Calculated properties

* LiMg2AlF8 (P312): r2SCAN meta-GGA net moment per formula unit 0.00 μB
* SrGdO2F (Pnma): r2SCAN meta-GGA (remark: the magnetic order is undecided) net moment per formula unit 0.00 μB
* Ni3S4 (Fd-3m): PBE+D3 (remark: D3 may have made this false) net moment per formula unit 0.00 μB
* CuAl2SiTe6 (I-4): r2SCAN+rVV10 net moment per formula unit 0.00 μB
* Sr2RhPdBi2 (Ibam): r2SCAN+rVV10 net moment per formula unit 0.00 μB
* La2Fe9Al (Cmmm): r2SCAN meta-GGA net moment per formula unit 20.86 μB
* tetragonal BaO2 (I4/mmm): r2SCAN+rVV10 net moment per formula unit 0.00 μB
* K3Sc2CrSe6 (C2/m): r2SCAN+rVV10 net moment per formula unit 3.0 μB